Computed values

At the r²SCAN level, GeIrO3 in Pmma (remark: the magnetic order is undecided) shows a net magnetic moment of 0.00 μB per formula unit.
At the r2SCAN+U level, Li2ZnSiO4 in Pmn21 shows a magnetic moment of 0.00 μB per formula unit.
At the GGA-PBEsol level, Cu2TeSe in No. 99 shows a magnetic moment of 0.00 μB per formula unit.
According to r²SCAN, ReNiOs2 in No. 63 has a net magnetic moment of 0.00 μB/formula unit.
According to vdW-DF-cx, CuHg(SeO3)2 in P21/c (remark: in its own antiferromagnetic order) has a total magnetic moment of 0.00 μB per formula unit.
At the r2SCAN+rVV10 level, ZnAlPS in No. 160 shows a total magnetic moment of 0.00 μB/formula unit.
According to r2SCAN+U, KNaNpO3 in P21/m has a magnetic moment of 3.0 μB per formula unit.
At the r²SCAN level, Ce3Pt3Sb4 in I-43d shows a magnetic moment of 0.00 μB/formula unit.
According to r²SCAN, V4Zn2O9 in No. 1 has a total magnetic moment of 6.0 μB per formula unit.
At the r2SCAN0 level, antipolar orthorhombic ZrO2 shows a magnetic moment of 0.00 μB per formula unit.
At the GGA-PBEsol level, Sc3Be4B4 in No. 139 (remark: the magnetic order is undecided) shows a total spin moment of 0.28 μB per formula unit.
At the PBE+U level, CdCoAs2O7 in No. 15 shows a net magnetisation per formula unit of 0.00 Bohr magnetons.
According to r²SCAN, Co2FePb in Fm-3m has a total spin moment per formula unit of 6.0 μB.
According to r²SCAN, CaV6O16 in No. 6 has a magnetic moment of 0.00 μB/formula unit.
At the r2SCAN+U level, CaVO2 in No. 166 shows a total magnetic moment of 0.00 μB per formula unit.
According to GGA-PBE, TaOsSi in No. 62 has a total magnetic moment of 0.00 μB/formula unit.